Simulation summary

| Formula | Case | Theory | Formation energy with Fermi level in mid gap [eV] |
|---|---|---|---|
| cubic aluminum antimonide | europium at the aluminum position, optimal growth conditions for forming the defect | r2SCAN+rVV10 with HSE06 band edges | 2.28 |